r2SCAN, harmonic, at constant volume predicts that orthorhombic palladium monosilicide (PdSi) has a harmonic heat capacity at 298 K by r2SCAN of 45.4 J/(mol K).

r2SCAN, harmonic, at constant volume gives LiErS₂ (R3̄m) (element: Li) a harmonic heat capacity at 298 K by r2SCAN of 92.0 J/(mol K).

r2SCAN, harmonic, at constant volume predicts that Sr2HfO4 (P42/ncm) has a harmonic heat capacity at 298 K by r2SCAN of 146.3 J/(mol K).

r2SCAN, harmonic, at constant volume predicts that SrTeO₄ (strontium tellurate) (Pbcn) has a harmonic heat capacity at 298 K by r2SCAN of 112.8 J/(mol K).

r2SCAN, harmonic, at constant volume predicts that SiC (Pa-3) has a harmonic heat capacity at 298 K by r2SCAN of 28.8 J/(mol K). In experiments on SiC (phase not stated), the heat capacity is 26.8 J/(mol K) (298 K).

r2SCAN, harmonic, at constant volume gives AlF₃ (aluminium trifluoride) (P6₃22) a harmonic heat capacity at 298 K by r2SCAN of 73.2 J/(mol K). As measured, AlF3 (R-3c) has a heat capacity of 75.1 J/(mol K) (298 K).

r2SCAN, harmonic, at constant volume gives BaSnAs₂ (I4/mcm) a harmonic heat capacity at 298 K by r2SCAN of 96.4 J/(mol K).

r2SCAN, harmonic, at constant volume predicts that Mg₃HfNi₈Ga₄ (Pm3̄m) has a harmonic heat capacity at 298 K by r2SCAN of 371 J/(mol K).

r2SCAN, harmonic, at constant volume gives LuNi₄P₂ (P4₂/mnm) a harmonic heat capacity at 298 K by r2SCAN of 157.5 J/(mol K).

r2SCAN, harmonic, at constant volume predicts that LaF3 (Pm-3n) has a harmonic heat capacity at 298 K by r2SCAN of 88.0 J/(mol K). Experimentally, LaF3 (P-3c1) has a heat capacity of 99.2 J/(mol K).

r2SCAN, harmonic, at constant volume gives Ta₂V₃Si (P6₃/mmc) a harmonic heat capacity at 298 K by r2SCAN of 136.2 J/(mol K).

r2SCAN+rVV10, harmonic, at constant volume predicts that HgGaSbTe (R3m) has a harmonic heat capacity at 298 K by r2SCAN of 96.4 J/(mol K).

r2SCAN, harmonic, at constant volume predicts that Cr₃B₄ (Immm) has a harmonic heat capacity at 298 K by r2SCAN of 114.1 J/(mol K).

r2SCAN, harmonic, at constant volume predicts that Li3TaO4 (I-43m) has a harmonic heat capacity at 298 K by r2SCAN of 149.6 J/(mol K).

r2SCAN, harmonic, at constant volume gives ordered Ba₀.₈₇₅Ca₀.₁₂₅WO₄ (I4̄) a harmonic heat capacity at 298 K by r2SCAN of 115.2 J/(mol K).

r2SCAN, harmonic, at constant volume predicts that Ga₇Al₈BiSb₁₆ (P1) has a harmonic heat capacity at 298 K by r2SCAN of 746 J/(mol K).